DFT results

- tetragonal La2AgZn2 in No. 127: r²SCAN electrons per atom (filled shells, La 5d) 2.6, band centre from the Fermi level (filled shells, La 5d) -1.54 eV, electrons per atom (filled shells, La 4f) 0.2, band centre from the Fermi level (filled shells, La 4f) -1.06 eV, electrons per atom (filled shells, Ag 4d) 9.8, band centre from the Fermi level (filled shells, Ag 4d) -4.76 eV
- cubic InP in No. 216: r2SCAN and r2SCAN+rVV10 highest polar longitudinal frequency 342 cm-1 [measured: zone-centre LO phonon = 351 cm⁻¹ (ZnS structure, infrared reflectivity oscillator fit)]
- hexagonal La2Au6Si3 in No. 189: PBEsol+SOC plasma energy (a) 2.6 eV, plasma energy (c) 3.9 eV
- Rb2YOsO6 in Fm-3m: r²SCAN absorption of a small sphere in water (400 to 700 nm) 7.5 μm²/μm³, absorption of a small sphere in water (700 to 1350 nm) 6.8 μm²/μm³
- tetragonal Ba3Cu3Sc4O12 in No. 140: r²SCAN net magnetic moment 0.14 μB per atom
- monoclinic SrLaMoTcO6 in No. 4: r2SCAN+U with independent particles and r2SCAN+U's gap, at long wavelengths long-wave birefringence by independent particles 0.328, long-wave refractive index by independent particles 2.63
- tetragonal SrCrO3 in No. 127: HSE sizes of the largest moments within atomic spheres (Cr) 1.64 μB [measured: SrCrO3 (tetragonal perovskite, P4/mmm): ordered moment = 0.8 μB (for Cr, minority tetragonal phase)]
- Fe2Ir in Cmcm: r²SCAN sizes of spin moments (with spin-orbit coupling, Ir) 0.92 μB, net spin moment (with spin-orbit coupling) 6.99 μB per formula unit
- ZnCdAs4 in F222, 1 + 1 superlattice: OFR2 mean electron effective mass 0.10 electron masses
- orthorhombic RuPt2 in No. 63: r²SCAN plasma frequency 4.67 eV, rms Fermi velocity 3.26 ×10⁵ m/s, resistivity times mean free path 8.26 ×10⁻¹⁶ Ω m², lowest plasma frequency 4.47 eV, highest plasma frequency 4.87 eV, resistivity times mean free path along best axis 7.47 ×10⁻¹⁶ Ω m²
- Ba2SrO3 in Immm: HSE calculated band gap 3.54 eV
- Nb6MnRh in Pm-3: r²SCAN elastic constant (C11) 355 GPa, elastic constant (C12) 97.6 GPa, elastic constant (C44) 66.1 GPa
- Cu2MgSiO4 in C2/m: r²SCAN lowest optical phonon at the zone centre (negative if imaginary) 115.7 cm⁻¹, mean electronic relative permittivity 5.248, long-wavelength refractive index (mean over directions) 2.291
- orthorhombic Y3Ir in No. 62: LDA (remark: doubtful: it includes the strain energy of another functional's geometry) formation energy -0.52 eV per atom
- tetragonal MnFe2ZnN in No. 123, (110) in-plane biaxial strain of -1%: PET-OMat-S (machine-learned potential) (remark: without LO-TO splitting) highest zone-center phonon frequency 599 cm⁻¹
- tetragonal La2Ni4GaGe3 in No. 115: r²SCAN electrons per atom (filled shells, Ga 4s) 1.2, band centre from the Fermi level (filled shells, Ga 4s) -6.50 eV, electrons per atom (filled shells, Ga 4p) 2.2, band centre from the Fermi level (filled shells, Ga 4p) -3.28 eV, electrons per atom (filled shells, Ge 4s) 1.4, band centre from the Fermi level (filled shells, Ge 4s) -8.89 eV